DFT results

NaLaBe4N4 (P4/mcc); r2SCAN; cell volume: 225.0 Å³; number of atoms in the cell: 20
SrZn$_3$Ga (I4mm, no. 107); MACE-MPA-0 (machine-learned potential); unit-cell volume: 210.0 Å³; number of formula units Z: 2
LuCu$_4$Au (F-43m, no. 216); r2SCAN+rVV10; unit cell volume (24 atoms): 337.9 Å³
LuAu (Cmcm); r2SCAN; unit cell volume (8 atoms): 177.8 Å³; volume per atom: 22.22 Å³
C$_{10}$H$_8$I$_2$N$_2$Pt (C2/c, no. 15); r2SCAN+D3(BJ)-ATM; unit cell volume (Z = 4): 1191 Å³
YNiBN (P4/nmm, no. 129); r2SCAN+rVV10; volume of the unit cell: 90.08 Å³; number of atoms in the cell: 8; volume per atom: 11.26 Å³
Na$_2$CuFeF$_6$ (Fm-3m, no. 225); r2SCAN+U; unit cell volume: 524.8 Å³; number of formula units Z: 4
Cs$_{14}$Zr$_7$AsF$_{39}$ (P3, no. 143); r2SCAN; unit cell volume: 1264 Å³; number of formula units Z: 1; volume per atom: 20.72 Å³
CaZn2O3 (Pmmn); PET-OMat-S (machine-learned potential); volume of the unit cell: 143.1 Å³; number of formula units Z: 2
ordered Cd$_3$SnS$_2$Te$_{1.5}$Se$_{0.5}$ (Fmm2, no. 42); PET-OMat-S (machine-learned potential); volume of the conventional unit cell: 1616 Å³; number of atoms in the cell: 64
Pt2SnO6 (P-31m); r2SCAN+rVV10; unit-cell volume: 108.2 Å³; number of atoms in the cell: 9
ZrOsCoGa (F-43m, no. 216); LDA; unit-cell volume (Z = 4): 226.5 Å³; volume per atom: 14.16 Å³
Pb$_4$Cd$_2$SnTe$_7$ (R3m, no. 160); r2SCAN; unit cell volume (hexagonal axes, 42 atoms): 1364 Å³
ThCu$_4$Al$_8$ (I4/mmm, no. 139); r2SCAN; unit cell volume (26 atoms): 401.1 Å³; volume per atom: 15.43 Å³
Ti$_3$S$_4$Te$_2$ (P3m1, no. 156); rev-vdW-DF2; unit-cell volume (9 atoms): 192.8 Å³
PtCu$_2$ (I4$_1$/amd, no. 141); r2SCAN+SOC; unit cell volume: 307.6 Å³; number of atoms in the cell: 24; volume per atom: 12.82 Å³
Y$_3$Mg$_3$CuGe$_2$ (P-62m, no. 189); r2SCAN; unit cell volume (Z = 1): 193.3 Å³
C$_{18}$H$_{12}$Br$_4$ (P-1, no. 2); HSE06+D3(BJ); volume of the conventional unit cell: 430.5 Å³; number of formula units Z: 1
ScZrRuRh (F-43m, no. 216); LDA; cell volume (Z = 4): 257.7 Å³
GdRhIn$_2$ (Cmcm, no. 63); r2SCAN; conventional cell volume (16 atoms): 349.9 Å³
ZrSi (Cmmm, no. 65); PBE; volume of the conventional unit cell (4 atoms): 72.97 Å³
TlCrW$_2$O$_8$ (P-3m1, no. 164); PBE+U; unit cell volume (12 atoms): 222.2 Å³; volume per atom: 18.52 Å³
RaPrCuS$_3$ (Pnma, no. 62); r2SCAN+rVV10; cell volume V: 575.8 Å³; number of formula units Z: 4; volume per atom: 23.99 Å³
V2Se3 (P21/m); PET-OMat-S (machine-learned potential); volume of the conventional unit cell: 186.5 Å³; number of formula units Z: 2
Mg$_2$NiO$_3$ (P-3m1, no. 164); rigid-ion Morse (force field); unit cell volume: 56.48 Å³; number of formula units Z: 1; volume per atom: 9.413 Å³
CoFe3In3SnO12 (P63mc); HSE06; unit cell volume: 471.6 Å³; number of formula units Z: 2
Zn$_2$SSe (R-3m, no. 166); PBE; unit cell volume (hexagonal axes): 214.8 Å³; number of formula units Z: 3
orthorhombic LaScO$_3$; PBEsol; volume of the unit cell (Z = 4): 262.1 Å³; volume per atom: 13.11 Å³
Au$_2$Pt$_7$ (P-31m, no. 162); r2SCAN+rVV10; conventional cell volume: 139.8 Å³; number of formula units Z: 1; volume per atom: 15.54 Å³
Sn$_2$SiGe$_3$ (P3m1, no. 156); optB86b-vdW; unit-cell volume (6 atoms): 162.1 Å³; volume per atom: 27.02 Å³
SbO$_2$ (Fm-3m, no. 225); PBEsol; unit cell volume: 143.7 Å³; number of atoms in the cell: 12
Ta5NbHgSn (Pmm2); SevenNet-l3i5 (machine-learned potential); unit-cell volume (8 atoms): 150.9 Å³